Calculated properties

Calculations on a-Se57As43 with r2SCAN+rVV10 (remark: a learned potential made the glass) yield a harmonic specific heat at 100 K of 0.225 J g⁻¹ K⁻¹, a harmonic specific heat at 150 K of 0.269 J g⁻¹ K⁻¹, a harmonic specific heat at 200 K of 0.289 J g⁻¹ K⁻¹, a harmonic specific heat at 250 K of 0.301 J g⁻¹ K⁻¹, a harmonic specific heat at room temperature of 0.307 J g⁻¹ K⁻¹ and a harmonic specific heat at 400 K of 0.314 J g⁻¹ K⁻¹. Calculations on a-HfO2-Sc2O3-La2O3 (molar ratio 70.1:16.2:13.6) with r2SCAN+rVV10 (remark: a learned potential made the glass) yield a harmonic specific heat at 100 K of 0.139 J g⁻¹ K⁻¹, a harmonic specific heat at 150 K of 0.207 J g⁻¹ K⁻¹, a harmonic specific heat at 200 K of 0.260 J g⁻¹ K⁻¹, a harmonic specific heat at 250 K of 0.298 J g⁻¹ K⁻¹, a harmonic specific heat at room temperature of 0.325 J g⁻¹ K⁻¹ and a harmonic specific heat at 400 K of 0.359 J g⁻¹ K⁻¹. Calculations on amorphous Hf53Al27Si20 oxide with r2SCAN+rVV10 (remark: a learned potential made the glass) yield a harmonic specific heat at 100 K of 0.137 J g⁻¹ K⁻¹, a harmonic specific heat at 150 K of 0.212 J g⁻¹ K⁻¹, a harmonic specific heat at 200 K of 0.274 J g⁻¹ K⁻¹, a harmonic specific heat at 250 K of 0.323 J g⁻¹ K⁻¹, a harmonic specific heat at room temperature of 0.361 J g⁻¹ K⁻¹ and a harmonic specific heat at 400 K of 0.413 J g⁻¹ K⁻¹. With r2SCAN, we obtain for amorphous Ti45B32Ta23 alloy (remark: a learned potential made the glass) a harmonic specific heat at 100 K of 0.155 J g⁻¹ K⁻¹, a harmonic specific heat at 150 K of 0.219 J g⁻¹ K⁻¹, a harmonic specific heat at 200 K of 0.261 J g⁻¹ K⁻¹, a harmonic specific heat at 250 K of 0.290 J g⁻¹ K⁻¹, a harmonic specific heat at room temperature of 0.309 J g⁻¹ K⁻¹ and a harmonic specific heat at 400 K of 0.334 J g⁻¹ K⁻¹. Calculations on a-Si0.68Ca0.2B0.12O1.54N0.13 with r2SCAN+rVV10 (remark: a learned potential made the glass) yield a harmonic specific heat at 500 K of 0.961 J g⁻¹ K⁻¹ and a harmonic specific heat at 600 K of 1.02 J g⁻¹ K⁻¹. Calculations on a-SiO2-Al2O3-Na2O (molar ratio 84.4:8.7:6.9) with r2SCAN+rVV10 (remark: a learned potential made the glass; the cells have voids) yield a harmonic specific heat at 500 K of 0.987 J g⁻¹ K⁻¹ and a harmonic specific heat at 600 K of 1.05 J g⁻¹ K⁻¹. With r2SCAN+rVV10, we obtain for a-Zr0.67Hf0.33O2 (remark: a learned potential made the glass) a harmonic specific heat at 100 K of 0.146 J g⁻¹ K⁻¹, a harmonic specific heat at 150 K of 0.228 J g⁻¹ K⁻¹, a harmonic specific heat at 200 K of 0.292 J g⁻¹ K⁻¹, a harmonic specific heat at 250 K of 0.339 J g⁻¹ K⁻¹, a harmonic specific heat at room temperature of 0.373 J g⁻¹ K⁻¹ and a harmonic specific heat at 400 K of 0.416 J g⁻¹ K⁻¹. Calculations on a-HfO2-Ta2O5-ZrO2 (molar ratio 69.9:22.7:7.4) with r2SCAN+rVV10 (remark: a learned potential made the glass) yield a harmonic specific heat at 500 K of 0.336 J g⁻¹ K⁻¹ and a harmonic specific heat at 600 K of 0.348 J g⁻¹ K⁻¹.